DFT results

(10-10)-oriented trigonal Pd3IrTe4 surface (P-3m1) by learned potential, on a structure that it relaxed and DFT didn't => adsorption energy of H by a learned potential, on a structure that it relaxed and DFT didn't -0.41 eV, adsorption energy of SH by a learned potential, on a structure that it relaxed and DFT didn't -0.84 eV, adsorption energy of H less that of SH by a learned potential, on a structure that it relaxed and DFT didn't 0.43 eV